First-principles data

GaO6Y3 in No. 36
functional: DFT-r2SCAN
centroid of the Y-projected phonon DOS: 194 cm^-1
centroid of the Ga-projected phonon DOS: 252 cm^-1
centroid of the O-projected phonon DOS: 424 cm^-1

ZnInGaO4 in R3m, Mn on Zn's site
functional: r2SCAN with HSE06 band edges
ZPL (e⁻ capture at q = +2): 1.77 eV
Franck–Condon shift for electron capture at charge +2: 1.05 eV
mean phonon energy ħω for electron capture at q = +2: 67 meV
Huang–Rhys factor S (lower bound, electron capture, q = +2): 15.6

Al2Si2Sr3(001) slab in No. 71
functional: DFT-r2SCAN
remark: on (001), next to Si and Sr
r²SCAN barrier height Eb for dissociative chemisorption of gaseous H2: 0.185 eV
H2 dissociated-state energy with the fragments next to each other (r2SCAN meta-GGA): -0.18 eV
energy of the H2 dissociation transition state with the r2SCAN functional: 0.18 eV

Cu3RbS5Y2 in No. 63
functional: DFT-r2SCAN
electron band mass: 0.74 m_0

Br2Sn2Te in No. 166
functional: r2SCAN+rVV10
me* (DOS): 0.36 m_0
Nc at 300 K: 5.5e+18 per cm³
energy difference between the first and second conduction bands: 0.58 eV
effective mass of holes: 0.59 m_0
valence-band density-of-states effective mass: 0.56 m_0
effective DOS Nv (T = 300 K): 1.1e+19 per cm³

CaIr2Zn4 in I4/mmm
functional: DFT-r2SCAN
Zn NQCC (absolute value): 24.2 MHz
maximum zinc nuclear quadrupole resonance (NQR) frequency: 6.52 MHz

Nb5GaB2 in I4/mcm, (001) surface
functional: DFT-r2SCAN
workfunction: 4.62 eV

YFeRu in Imma
functional: DFT-r2SCAN
Drude plasma energy ħΩ_p: 3.74 eV
root-mean-square Fermi velocity: 3.58 ×10⁵ m/s
product of resistivity and mean free path: 13.6 ×10⁻¹⁶ Ω m²
min. plasma freq.: 3.30 eV
largest principal plasma frequency: 4.47 eV
ρλ product along the best axis: 10.5 ×10⁻¹⁶ Ω m²

FeC6H2O4N2·2H2O in No. 2
functional: r2SCAN+rVV10
nearest-neighbour O–H distance: 0.98 Å
nearest-neighbour C–H distance: 1.08 Å
nearest-neighbour C–O distance: 1.24 Å
nearest-neighbour C–N distance: 1.34 Å
nearest-neighbour Fe–O distance: 2.06 Å

GeNiSe3 in No. 12
functional: r2SCAN+rVV10
volume: 23.3 A^3/atom

Ge4Sr in No. 166
functional: r2SCAN+rVV10
modulus of rigidity (G): 42 GPa
Young's modulus (Y): 102 GPa

Mg3Zn2O5 in Immm
functional: mBJ
calculated minimum direct energy gap: 4.926 eV

potassium nickel(IV) periodate in No. 149, at 600 K
functional: DFT-r2SCAN
κL along a: 6.0 W/(m K)
κ_lat (b axis): 6.0 W/(m K)
lattice thermal conductivity along the c axis: 0.80 W/(m K)

Nb10Ga6N in P-31m
functional: DFT-r2SCAN
reflectance at a wavelength of 450 nm: 51 %
reflectance at a wavelength of 550 nm: 55 %
reflectance at a wavelength of 633 nm: 58 %
reflectance at a wavelength of 650 nm: 59 %

F6RaRb in No. 200, +2% uniaxial strain along [001]
functional: PET-MAD-S 1.6 (machine-learned potential)
volume: 15.2 A^3/atom

I-42m Cu2HgGeS4(001) on Pnma Sb2Se3(100)
functional: r2SCAN+rVV10 with HSE06 band edges
valence band offset Ev(Cu2HgGeS4) − Ev(Sb2Se3): 0.421 eV
conduction band offset Ec(Cu2HgGeS4) − Ec(Sb2Se3): 0.164 eV